Simulation summary

Ca$_6$GeO$_8$ (space group #225) by SevenNet-0+D3(BJ) (machine-learned potential) → unit cell volume 832.2 Å³, number of atoms in the cell 60
SnY4S7 (space group P-3m1) by r2SCAN+rVV10 → unit cell volume (Z = 1) 302.9 Å³
Sc$_2$Y$_3$AlN$_6$ (space group #10) by SevenNet-l3i5 (machine-learned potential) → unit cell volume 153.0 Å³, number of atoms in the cell 12
CuTi4Al5 (space group P4/mmm) by PET-OMat-S (machine-learned potential) → unit cell volume 156.2 Å³, number of atoms in the cell 10
Ge$_6$NbTe$_8$ (space group #148) by r2SCAN+rVV10 → unit cell volume (hexagonal axes) 1406 Å³, number of atoms in the cell 45
Ti3S2Te4 (space group P3m1) by rev-vdW-DF2 → unit cell volume 218.1 Å³, number of formula units Z 1, volume per atom 24.23 Å³
NbZr$_2$CN$_2$ (space group #107) by PBEsol → unit cell volume 139.6 Å³, number of formula units Z 2, volume per atom 11.64 Å³
Sr5Cu (space group Cm) by r²SCAN → unit cell volume (Z = 2) 568.8 Å³
Nb$_4$W$_3$Mo (space group #6) by r²SCAN → unit cell volume 134.0 Å³, number of atoms in the cell 8
CGe$_3$Si (space group #44) by PET-OMAD-S (machine-learned potential) → unit cell volume 348.7 Å³, number of formula units Z 4
BaCaPb (space group #129) by OFR2 → unit cell volume (6 atoms) 230.0 Å³
Ti$_4$TaTc$_4$ (space group #107) by r2SCAN+rVV10 → unit cell volume (Z = 2) 271.1 Å³
In$_4$GaN$_5$ (space group #82) by HSE06 → unit cell volume 291.1 Å³, number of atoms in the cell 20
MoTeO$_6$ (space group #14) by r²SCAN → unit cell volume 386.6 Å³, number of atoms in the cell 32, volume per atom 12.08 Å³
W (tungsten) (space group #72) by GFN1-xTB (tight binding) → unit cell volume 212.3 Å³, number of atoms in the cell 12
Al$_4$Se$_3$S (space group #156) by PET-OMAD-S+D3(BJ) (machine-learned potential) → unit cell volume 180.1 Å³, number of formula units Z 1
Sr$_2$SnO$_2$S$_2$ (space group #12) by PBEsol → unit cell volume (Z = 2) 273.3 Å³
In$_2$GaAl$_3$N$_6$ (space group #8) by MACE-MPA-0 (machine-learned potential) → unit cell volume (24 atoms) 297.7 Å³, volume per atom 12.40 Å³
Ca$_6$Sb$_5$P (space group #157) by PET-OMat-S (machine-learned potential) → unit cell volume 379.5 Å³, number of formula units Z 1
Cu3BiSe4 (space group P-43m) by r²SCAN → unit cell volume (8 atoms) 187.3 Å³
Y$_6$BeI$_{12}$ (space group #6) by r²SCAN → unit cell volume 708.9 Å³, number of formula units Z 1, volume per atom 37.31 Å³
Ba$_2$CuH$_6$ (space group #139) by PBEsol (remark: doubtful: it relaxed to a cell whose proportions differ from the given one's by over 8%) → unit cell volume 228.9 Å³, number of atoms in the cell 18, volume per atom 12.72 Å³
CaPdO3 (space group Cmcm) by LDA → unit cell volume (Z = 4) 214.0 Å³
Pd$_4$NiPt (space group #1) by SevenNet-l3i5 (machine-learned potential) → unit cell volume 89.33 Å³, number of atoms in the cell 6
Ti3PtB4 (space group Pmmm) by r²SCAN → unit cell volume (Z = 1) 82.33 Å³, volume per atom 10.29 Å³
VNiGe$_2$Si$_2$ (space group #22) by PBE → unit cell volume (Z = 4) 334.3 Å³, volume per atom 13.93 Å³
GaAl(PO$_4$)$_2$ (space group #152) by r²SCAN → unit cell volume (36 atoms) 463.3 Å³
Sr2HfRuO6 (space group I4/m) by SevenNet-0 (machine-learned potential) → unit cell volume 264.6 Å³, number of formula units Z 2
Al$_3$B$_3$N$_3$Sb$_2$P (space group #157) by r²SCAN → unit cell volume 160.3 Å³, number of atoms in the cell 12, volume per atom 13.36 Å³
GaAl$_3$InBP$_6$ (space group #8) by GFN1-xTB (tight binding) → unit cell volume 495.8 Å³, number of atoms in the cell 24, volume per atom 20.66 Å³
Mg$_2$SnCdS$_4$ (space group #123) by PBEsol → unit cell volume 158.5 Å³, number of atoms in the cell 8
TiWRu$_3$Ni$_3$ (space group #25) by PET-OMat-S (machine-learned potential) → unit cell volume 104.8 Å³, number of formula units Z 1, volume per atom 13.10 Å³